{"compound": "Zr3Ta3FeGa2", "space_group": "P-62m", "method": "DFT-r2SCAN", "unit cell volume (9 atoms) [Å³]": 163.3}
{"compound": "Ba6O5", "space_group": "P4/mmm", "method": "optB86b-vdW", "unit cell volume (Z = 1) [Å³]": 254.8, "volume per atom [Å³]": 23.16}
{"compound": "NaZnP", "space_group": "P4/nmm", "method": "DFT-PBEsol", "unit cell volume [Å³]": 109.9, "number of formula units Z": 2}
{"compound": "TiNb", "space_group": "Pm-3m", "method": "DFT-PBEsol", "unit cell volume (Z = 1) [Å³]": 33.48, "volume per atom [Å³]": 16.74}